Ni₂ZnSi₃ (space group R3m)
functional: DFT (r2SCAN)
net magnetic moment: 0.00 μB/formula unit

YCr₂Ga₂C (space group P4/mmm)
functional: optB88-vdW+SOC
remark: another spin order may be lower
net moment: 2.50 μB/formula unit

RbKO (space group P4/nmm)
functional: DFT (r2SCAN)
net magnetic moment: 0.00 μB per formula unit

MnCo₂Al₄ (space group R3̄m)
functional: DFT (LDA)
remark: not the ground state
total magnetic moment: 2.97 μB per formula unit